RhFe$_2$Cr (I4/mmm) / vdW-DF (remark: doubtful) / total spin moment 2.58 μB/formula unit
KGe4Nb16Te16 (P4/m) / r²SCAN+rVV10 / total spin moment 0.00 μB/formula unit